Computed values

PBEsol+DMFT run on Co4ZnSi3 (R3), -0.8% biaxial strain in the (0001) plane finished: Sommerfeld coefficient γ = 27.840 mJ/(mol K²)
PBEsol+DMFT run on palladium disulfide (PdS2) (Pnnm), biaxial ε_∥ = +2.4%, (100) plane finished: Sommerfeld coefficient γ = 4.551 mJ/(mol K²)